Simulation summary

rhombohedral BaAl2PbO6 in R-3 by vdW-DF2 => volume of the conventional unit cell (hexagonal axes, 30 atoms) 491.2 Å³
orthorhombic CaGe2B2O8 in Pnma by r²SCAN => volume of the conventional unit cell (52 atoms) 580.8 Å³
monoclinic VSb4 in C2/c by PET-OMat-S (machine-learned potential) => volume of the conventional unit cell 546.5 Å³, number of formula units Z 4
triclinic Mn16FeCr7O32 in P-1 by HSE => volume of the conventional unit cell 610.4 Å³, number of atoms in the cell 56
orthorhombic InCl (indium(I) chloride) in Cmcm by r²SCAN => volume of the conventional unit cell (Z = 4) 235.3 Å³
NaRhGeO4 in P4122 by r²SCAN => volume of the conventional unit cell 315.3 Å³, number of formula units Z 4
Mo2Ni6P3 in Pmmn by r²SCAN => volume of the conventional unit cell (Z = 2) 253.0 Å³
rhombohedral MgMnTa2Se6 in R3 by r2SCAN+rVV10 => volume of the conventional unit cell (hexagonal axes, Z = 3) 661.2 Å³
monoclinic Ge2Nb2O7 in C2/m by GGA-PBEsol => volume of the conventional unit cell (22 atoms) 337.5 Å³
tetragonal TmCo2Si2 in I4/mmm by r²SCAN => volume of the conventional unit cell 140.5 Å³, number of atoms in the cell 10
trigonal Zn3SeTe2 in P3m1 by GGA-PBE => volume of the conventional unit cell 165.2 Å³, number of formula units Z 1, volume per atom 27.53 Å³
tetragonal TeO2F2 in P4/mmm by r2SCAN+D3(BJ) => volume of the conventional unit cell 88.44 Å³, number of atoms in the cell 5
CdBiP in I212121 by HSE => volume of the conventional unit cell 331.9 Å³, number of atoms in the cell 12
hexagonal EuAuSb in P63/mmc by r2SCAN+D4 => volume of the conventional unit cell 158.9 Å³, number of atoms in the cell 6
orthorhombic SiO2 (silica) in Pna21 by SevenNet-l3i5 (machine-learned potential) => volume of the conventional unit cell (12 atoms) 187.2 Å³
tetragonal Pd6Ag5Zn in P4/mmm by r²SCAN => volume of the conventional unit cell 188.3 Å³, number of atoms in the cell 12, volume per atom 15.69 Å³